{"compound": "VMo", "space_group": "Pm-3m", "method": "RPA on RPBE's orbitals, for r2SCAN's lowest face", "RPA surface energy [J m⁻²]": 3.05}